{"formula": "LiPuIr", "sg": "P4/nmm", "xc": "DFT (r2SCAN)", "product of resistivity and electron mean free path along the least favourable axis [×10⁻¹⁶ Ω m²]": 30.0}
{"formula": "MnIr2Ga4", "sg": "R-3m", "xc": "DFT (r2SCAN)", "product of resistivity and electron mean free path along the least favourable axis [×10⁻¹⁶ Ω m²]": 38.0, "degree of spin polarization of the current [%]": -10}
{"formula": "LaYAl", "sg": "P-6m2", "xc": "DFT (r2SCAN)", "product of resistivity and electron mean free path along the least favourable axis [×10⁻¹⁶ Ω m²]": 38.9}
{"formula": "La2InAl3", "sg": "Fmmm", "xc": "DFT (r2SCAN)", "product of resistivity and electron mean free path along the least favourable axis [×10⁻¹⁶ Ω m²]": 29.0}
{"formula": "V2Rh3Pt3", "sg": "Pm", "xc": "DFT (r2SCAN)", "product of resistivity and electron mean free path along the least favourable axis [×10⁻¹⁶ Ω m²]": 12.7, "degree of spin polarization of the current [%]": 26}
{"formula": "Pd13In3", "sg": "Amm2", "xc": "DFT (r2SCAN)", "product of resistivity and electron mean free path along the least favourable axis [×10⁻¹⁶ Ω m²]": 14.4}
{"formula": "Sc2Ru5ZnB2", "sg": "P4/mbm", "xc": "DFT (r2SCAN)", "product of resistivity and electron mean free path along the least favourable axis [×10⁻¹⁶ Ω m²]": 23.0}
{"formula": "Fe5Pt3", "sg": "Cmmm", "xc": "DFT (r2SCAN)", "product of resistivity and electron mean free path along the least favourable axis [×10⁻¹⁶ Ω m²]": 13.1, "degree of spin polarization of the current [%]": 57}
{"formula": "In2SnBi", "sg": "P4/mmm", "xc": "r2SCAN+rVV10", "product of resistivity and electron mean free path along the least favourable axis [×10⁻¹⁶ Ω m²]": 9.62}
{"formula": "YTi2In4", "sg": "I4/mmm", "xc": "DFT (r2SCAN)", "product of resistivity and electron mean free path along the least favourable axis [×10⁻¹⁶ Ω m²]": 27.7}
{"formula": "PtCu2Au", "sg": "P4/mmm", "xc": "DFT (r2SCAN)", "product of resistivity and electron mean free path along the least favourable axis [×10⁻¹⁶ Ω m²]": 10.6}
{"formula": "Mo2Rh9Cu", "sg": "P4/mmm", "xc": "DFT (r2SCAN)", "product of resistivity and electron mean free path along the least favourable axis [×10⁻¹⁶ Ω m²]": 15.1}
{"formula": "Mg4In3Bi", "sg": "Pmma", "xc": "DFT (r2SCAN)", "product of resistivity and electron mean free path along the least favourable axis [×10⁻¹⁶ Ω m²]": 13.7}
{"formula": "Ti2Ni2Ga", "sg": "P4/mbm", "xc": "DFT (r2SCAN)", "product of resistivity and electron mean free path along the least favourable axis [×10⁻¹⁶ Ω m²]": 29.9}
{"formula": "Y2NiTe", "sg": "R3m", "xc": "r2SCAN+rVV10", "product of resistivity and electron mean free path along the least favourable axis [×10⁻¹⁶ Ω m²]": 48.7}
{"formula": "Y8InSn5", "sg": "I-4", "xc": "DFT (r2SCAN)", "product of resistivity and electron mean free path along the least favourable axis [×10⁻¹⁶ Ω m²]": 53.7}
{"formula": "Ba4PAt3", "sg": "Cmmm", "xc": "r2SCAN+rVV10", "product of resistivity and electron mean free path along the least favourable axis [×10⁻¹⁶ Ω m²]": 41.7}
{"formula": "LaAu5Zn", "sg": "I-4m2", "xc": "DFT (r2SCAN)", "product of resistivity and electron mean free path along the least favourable axis [×10⁻¹⁶ Ω m²]": 18.4}
{"formula": "LaCo2Ga2", "sg": "I4/mmm", "xc": "DFT (r2SCAN)", "product of resistivity and electron mean free path along the least favourable axis [×10⁻¹⁶ Ω m²]": 25.3}
{"formula": "SrCu6Al", "sg": "Immm", "xc": "DFT (r2SCAN)", "product of resistivity and electron mean free path along the least favourable axis [×10⁻¹⁶ Ω m²]": 19.8}
{"formula": "Pt2GaCrO8", "sg": "Cmmm", "xc": "DFT (r2SCAN)", "product of resistivity and electron mean free path along the least favourable axis [×10⁻¹⁶ Ω m²]": 62.4, "degree of spin polarization of the current [%]": 59}
{"formula": "Pd7AgGa2", "sg": "I4/mmm", "xc": "DFT (r2SCAN)", "product of resistivity and electron mean free path along the least favourable axis [×10⁻¹⁶ Ω m²]": 18.8}
{"formula": "Ba2Rh5Sn4", "sg": "Fmmm", "xc": "DFT (r2SCAN)", "product of resistivity and electron mean free path along the least favourable axis [×10⁻¹⁶ Ω m²]": 58.6}
{"formula": "Ca3Pd2Sb2", "sg": "Pbcm", "xc": "DFT (r2SCAN)", "product of resistivity and electron mean free path along the least favourable axis [×10⁻¹⁶ Ω m²]": 182}
{"formula": "Zr2Zn3Ga3", "sg": "Pmmm", "xc": "DFT (r2SCAN)", "product of resistivity and electron mean free path along the least favourable axis [×10⁻¹⁶ Ω m²]": 19.9}
{"formula": "Sc3RhGa2AlGe2", "sg": "Amm2", "xc": "DFT (r2SCAN)", "product of resistivity and electron mean free path along the least favourable axis [×10⁻¹⁶ Ω m²]": 33.9}
{"formula": "Ba4Sr3Zn", "sg": "P4/mmm", "xc": "DFT (r2SCAN)", "product of resistivity and electron mean free path along the least favourable axis [×10⁻¹⁶ Ω m²]": 184, "degree of spin polarization of the current [%]": 29}
{"formula": "La2Pt3AgAs4", "sg": "P-4m2", "xc": "DFT (r2SCAN)", "product of resistivity and electron mean free path along the least favourable axis [×10⁻¹⁶ Ω m²]": 52.5}
{"formula": "Mg2InSi", "sg": "P2_1/m", "xc": "DFT (r2SCAN)", "product of resistivity and electron mean free path along the least favourable axis [×10⁻¹⁶ Ω m²]": 21.4}
{"formula": "MnNbTe5", "sg": "P2_1/m", "xc": "r2SCAN+rVV10", "product of resistivity and electron mean free path along the least favourable axis [×10⁻¹⁶ Ω m²]": 109, "degree of spin polarization of the current [%]": 21}
{"formula": "MgAg5Al2", "sg": "I4/mmm", "xc": "DFT (r2SCAN)", "product of resistivity and electron mean free path along the least favourable axis [×10⁻¹⁶ Ω m²]": 11.7}
{"formula": "Ni2AuZn3", "sg": "P4/mmm", "xc": "DFT (r2SCAN)", "product of resistivity and electron mean free path along the least favourable axis [×10⁻¹⁶ Ω m²]": 10.6}